Calculated properties

At the r²SCAN level, Ag3PO4 (space group P-4b2) shows a total magnetic moment of 0.00 μB per formula unit.
At the r²SCAN+U+rVV10 level, BiCrGeO5 (space group C2/c) shows a total magnetic moment of 0.00 μB per formula unit.
According to r²SCAN+rVV10, LiBiTe2 (space group P3m1) has a total magnetic moment of 0.00 μB per formula unit.
According to r²SCAN, ZnAl (space group I4_1md) has a total magnetic moment of 0.00 μB per formula unit.
At the r²SCAN level, Ti2OF5 (space group I4/mmm) shows a total magnetic moment of 1.00 μB per formula unit.
According to r²SCAN, Ba4Ru3O10 (space group Cmce) has a total magnetic moment of 0.00 μB per formula unit.
At the PBE+U level, Li2Fe3NbO8 (space group Cc) shows a total magnetic moment of 0.00 μB per formula unit.
According to LDA, CaCoAuGe2 (space group F222) (remark: another spin order may be lower) has a total magnetic moment of 1.11 μB per formula unit.
At the r²SCAN level, Ba2MnCd2As2O2 (space group I4/mmm) shows a total magnetic moment of 0.00 μB per formula unit.
According to r²SCAN, ZnMoF6 (space group R-3) has a total magnetic moment of 2.0 μB per formula unit.
At the HSE level, Li3Lu3W2O12 (space group Ia-3d) shows a total magnetic moment of 0.00 μB per formula unit.
According to r²SCAN+rVV10, (H3O)2UF6 (space group C2/m) has a total magnetic moment of 2.00 μB per formula unit.
At the r²SCAN level, CaPdZn (space group Pnma) shows a total magnetic moment of 0.00 μB per formula unit.
At the HISS level, MnGa (space group Cmcm) (remark: another spin order may be lower) shows a total magnetic moment of 4.15 μB per formula unit.
At the r²SCAN+rVV10 level, Cs3Rb2Br2Cl3 (space group P4/mmm) shows a total magnetic moment of 0.00 μB per formula unit.
At the r²SCAN+U level, Sr2TaMoO6 (space group I4/m) shows a total magnetic moment of 0.00 μB per formula unit.
At the r²SCAN level, CuNbO4 (space group P2/c) shows a total magnetic moment of 0.00 μB per formula unit.
According to GGA-PBEsol, TiCoFe4 (space group F-43m) (remark: another spin order may be lower) has a total magnetic moment of 7.67 μB per formula unit.
At the GGA-PBE level, Lu6FeSb2 (space group P-62m) shows a total magnetic moment of 0.7 μB per formula unit.
At the r²SCAN level, LuFeCo (space group Imma) shows a total magnetic moment of 3.22 μB per formula unit.
According to r²SCAN, CsPF6 (space group P6_3/mmc) has a total magnetic moment of 0.00 μB per formula unit.
At the r²SCAN level, Ta5CuGe2 (space group I4/mcm) shows a total magnetic moment of 0.00 μB per formula unit.
At the RPBE level, spinel CdCr2S4 shows a total magnetic moment of 6.00 μB per formula unit.
At the r²SCAN level, Ta5Cr4Ru (space group P4/mmm) shows a total magnetic moment of 0.00 μB per formula unit.
At the r²SCAN+rVV10 level, ThB2C (space group Cmmm) shows a total magnetic moment of 0.00 μB per formula unit.
According to HSE, Ca2PbO4 (space group Pbam) has a total magnetic moment of 0.00 μB per formula unit.
At the r²SCAN level, Ba4Cu3Si (space group Amm2) shows a total magnetic moment of 0.00 μB per formula unit.
According to rev-vdW-DF2, Th2SiI2 (space group P-3m1) has a total magnetic moment of 0.00 μB per formula unit.
At the r²SCAN level, K9Pb (space group P4/nmm) shows a total magnetic moment of 0.00 μB per formula unit.
At the r²SCAN+U level, Cs2NiPdF6 (space group R-3m) shows a total magnetic moment of 2.0 μB per formula unit.
At the GGA-PBE level, V2TaMoO8 (space group Cmmm) (remark: another spin order may be lower) shows a total magnetic moment of 4.69 μB per formula unit.
According to r²SCAN+U, V3S4 (space group C2/m) has a total magnetic moment of 0.00 μB per formula unit.